First-principles data

full-Heusler Ba₂HgPb; r²SCAN+rVV10; cell volume V: 594.7 Å³; number of formula units Z: 4
Ga₃PAs₂ in Pmn2₁; PBEsol; cell volume V (Z = 2): 261.2 Å³